When RbTlPSe4 (space group P21/m) is calculated with r2SCAN+rVV10, the conventional cell volume (Z = 2) is 417.5 Å³.

We ran r2SCAN meta-GGA on K2CeCu2S4 (space group C2/m) and found that its unit-cell volume is 405.7 Å³ and its number of formula units Z is 2.

When bcc bismuth is calculated with rSCAN, the unit cell volume is 62.41 Å³ and the number of atoms in the cell is 2.

We ran r2SCAN meta-GGA on Ti2TaW2C5 (space group P63/mmc) and found that its conventional cell volume is 207.4 Å³ and its number of formula units Z is 2.

When CaZnO2 (space group P-4m2) is calculated with optB88-vdW, the unit cell volume (Z = 1) is 53.19 Å³.

We ran HSEsol on Nb2V2Cr6CoNi (space group P2/m) and found that its volume of the conventional unit cell (Z = 1) is 146.6 Å³.

We ran r2SCAN meta-GGA on Hg3ZnSTe3 (space group R3m) and found that its conventional cell volume (hexagonal axes) is 752.7 Å³ and its number of atoms in the cell is 24.

We ran r2SCAN+rVV10 on Tl2CeSe2Cl2 (space group I4/mmm) and found that its unit cell volume (Z = 2) is 480.9 Å³.

We ran PET-OMat-S (machine-learned potential) on NbV3Au4 (space group I4/mmm) and found that its cell volume (Z = 2) is 259.8 Å³.

When Sc3Au2In (space group P4/mmm) is calculated with DFT-LDA, the volume of the unit cell (Z = 1) is 114.2 Å³.

We ran DFT (PBEsol) on Ca3Hg2As2P2 (space group Cm) and found that its cell volume (Z = 2) is 401.1 Å³ and its volume per atom is 22.28 Å³.

We ran r2SCAN meta-GGA on Y4Te2Se (space group R-3m) and found that its cell volume (hexagonal axes, Z = 3) is 609.2 Å³.

We ran r2SCAN+D3(BJ) on BiSbSe3 (space group R3m) and found that its cell volume V (hexagonal axes) is 419.4 Å³ and its number of formula units Z is 3.

When Ca10O(PO4)6 (space group P-6) is calculated with r2SCAN meta-GGA, the volume of the conventional unit cell (Z = 1) is 530.5 Å³ and the volume per atom is 12.94 Å³.

We ran PET-OMat-S (machine-learned potential) on Zr4Se3S (space group Pm-3m) and found that its unit cell volume (8 atoms) is 158.8 Å³ and its volume per atom is 19.85 Å³.

We ran DFT (PBEsol) on TiSSe (space group Pnma) and found that its volume of the conventional unit cell (Z = 4) is 240.1 Å³.